Calculated properties

At the DFT (r2SCAN) level, FrOsF6 in #148 shows a formation energy of -2.41 eV/atom.
According to DFT (r2SCAN), Ba2WN3 in #2 has a C11 of 108 GPa, a C12 of 57.1 GPa, a C13 of 47.0 GPa, a C22 of 140 GPa, a C23 of 56.7 GPa and a C33 of 148 GPa.